{"formula": "cubic ScCuCoGa", "sg": "No. 216", "xc": "HSE06", "remark": "doubtful: a missing or small moment may come from starting with too little spin, or none", "lowest optical-branch frequency at the BZ center (negative for an imaginary mode) [cm⁻¹]": 114.3}
{"formula": "tetragonal PtPdSi4", "sg": "No. 123", "xc": "MACE-MPA-0 (machine-learned potential)", "lowest optical-branch frequency at the BZ center (negative for an imaginary mode) [cm⁻¹]": 33.02}
{"formula": "orthorhombic Co2C (dicobalt carbide)", "sg": "No. 58", "case": "under biaxial strain of -0.75% in the (001) plane", "xc": "PBEsol", "lowest optical-branch frequency at the BZ center (negative for an imaginary mode) [cm⁻¹]": 152.5}
{"formula": "AuCd-type MoPt", "xc": "LDA", "lowest optical-branch frequency at the BZ center (negative for an imaginary mode) [cm⁻¹]": 94.07}
{"formula": "trigonal CGe2Si5", "sg": "No. 156", "case": "[11-20], [1-100] shear strain component = +0.75%", "xc": "MACE-MPA-0 (machine-learned potential)", "lowest optical-branch frequency at the BZ center (negative for an imaginary mode) [cm⁻¹]": 73.37}
{"formula": "hexagonal Mg2PtAl", "sg": "No. 194", "xc": "HSE06", "lowest optical-branch frequency at the BZ center (negative for an imaginary mode) [cm⁻¹]": 74.75}
{"formula": "tetragonal ordered Sn0.3Si0.7", "sg": "No. 119", "xc": "r2SCAN", "lowest optical-branch frequency at the BZ center (negative for an imaginary mode) [cm⁻¹]": 38.29}
{"formula": "orthorhombic LuGeSi", "sg": "No. 63", "xc": "MACE-MPA-0 (machine-learned potential)", "lowest optical-branch frequency at the BZ center (negative for an imaginary mode) [cm⁻¹]": 76.26}
{"formula": "trigonal In2GaAl3N6", "sg": "No. 156", "xc": "PET-OMat-S (machine-learned potential)", "lowest optical-branch frequency at the BZ center (negative for an imaginary mode) [cm⁻¹]": 60.65, "mean κ_lat (T = 300 K) [W/m-K]": 59.95, "lattice thermal conductivity κ_⊥ (normal to c) at room temperature [W/m-K]": 75.47, "c-axis phonon thermal conductivity κ_ph at room temperature [W/m-K]": 28.89, "orientation-averaged phonon thermal conductivity at room temperature for isotopically pure material [W/m-K]": 62.51}
{"formula": "orthorhombic MgZr3N", "sg": "No. 47", "case": "under biaxial strain of -1.2% in the (100) plane", "xc": "PBEsol", "lowest optical-branch frequency at the BZ center (negative for an imaginary mode) [cm⁻¹]": 138.3}
{"formula": "orthorhombic MoZrTa2Si2", "sg": "No. 42", "xc": "PET-MAD-S 1.6 (machine-learned potential)", "lowest optical-branch frequency at the BZ center (negative for an imaginary mode) [cm⁻¹]": 118.9}
{"formula": "cubic ordered Sn0.5Si2.5N4", "sg": "No. 216", "xc": "PBEsol", "lowest optical-branch frequency at the BZ center (negative for an imaginary mode) [cm⁻¹]": 220.8, "average ε_∞": 5.745, "directionally averaged long-wavelength refractive index": 2.397, "optical birefringence (extraordinary minus ordinary)": 0.000}